Task: estimate the r2SCAN+rVV10 result for GeBi4Te7 [#164] (-2.4% uniaxial strain along [11-20], other dimensions held).
Answer: lowest zone-centre optic mode frequency (negative when imaginary) 12.22 cm-1